Computed values

Crystal & Space group & Functional & Remark & Result \\
\hline
Mg3FeO4 & Pm-3m & mBEEF & not the ground state & net spin moment 0.00 μ_B/atom \\
Sr2GaSbO6 & P21/c & r2SCAN meta-GGA & - & number of electrons in occupied 4s states per Ga atom 0.5; centre of gravity of the occupied Ga 4s states with respect to the top of the valence band -6.48 eV; number of electrons in occupied 4p states per Ga atom 0.8; centre of gravity of the occupied Ga 4p states with respect to the top of the valence band -4.02 eV; number of electrons in occupied 5s states per Sb atom 0.7; centre of gravity of the occupied Sb 5s states with respect to the top of the valence band -8.06 eV \\
zirconium tantalum gold nitride (Zr$_{2}$TaAuN) & P4/mmm & AM05 & - & near-Fermi-level density of states (DOS, window half-width ≈ 0.2 eV) 0.549 states/eV per atom \\
Sc$_{4}$Zr$_{6}$C$_{8}$SCl$_{3}$ & P$\bar{3}$m1 & r2SCAN meta-GGA & - & density ρ 4.69 g/cm3; energy above the convex hull of competing phases 98 meV atom⁻¹; cohesive energy of the solid 6.63 eV/atom; density of states at the Fermi level 0.15 per eV per atom \\